DFT results

| compound | symmetry | functional | remark | result |
|---|---|---|---|---|
| ordered CdSnAs1.5P0.5 | C2, no. 5 | r2SCAN+SOC | The undoped crystal's own electrons and holes change the coefficient by 10 μV/K or more up to 10¹⁸ per cm³ at 300 K, up to 10¹⁹ at 600 K and up to 10¹⁹ at 900 K, and the second set's often at heavier doping and lower temperature too. Those values, of which some even have their sign reversed, hang on the gap, and on giving electrons and holes the same relaxation time. r2SCAN usually makes a gap too narrow. HSE06 gives these bands a gap of 0.50 eV | intrinsic carrier density at 300 K 3.6e+16 per cm³; intrinsic carrier density at 600 K 6.3e+17 per cm³; intrinsic carrier density at 900 K 2.5e+18 per cm³ |
| Nb2Cs5S4Cl9 | Immm, no. 71 | r2SCAN+SOC | - | intrinsic carrier density at 900 K 6e+15 per cm³ |
| ordered InSe0.5S0.5 | R3m, no. 160 | HSE06+SOC | - | intrinsic carrier density at 300 K 1.4e+15 per cm³; intrinsic carrier density at 600 K 5e+17 per cm³; intrinsic carrier density at 900 K 5e+18 per cm³ |
| GaCd2AgS4 | Pmn2_1, no. 31 | r2SCAN+SOC | - | intrinsic carrier density at 900 K 2.7e+15 per cm³ |
| ThBa3Se7 | Imm2, no. 44 | r2SCAN+SOC | The undoped crystal's own electrons and holes change the coefficient by 10 μV/K or more up to 10¹⁹ per cm³ at 900 K, and the second set's often at heavier doping and lower temperature too. Those values hang on the gap, and on giving electrons and holes the same relaxation time. r2SCAN usually makes a gap too narrow. HSE06 gives these bands a gap of 1.72 eV | intrinsic carrier density at 600 K 2.9e+15 per cm³; intrinsic carrier density at 900 K 2.5e+17 per cm³ |
| Ge2TeSe | Pmc21 | HSE06+SOC | - | intrinsic carrier density at 300 K 7.4e+15 per cm³; intrinsic carrier density at 600 K 1.1e+18 per cm³; intrinsic carrier density at 900 K 8.1e+18 per cm³ |